When Tl3Mn2GeCl9 (P-3m1) is calculated with r²SCAN+U+rVV10, the absolute value of eQV_zz/h at the germanium nucleus is 0.561 MHz and the position of the highest-frequency peak in the germanium NQR spectrum is 0.093 MHz.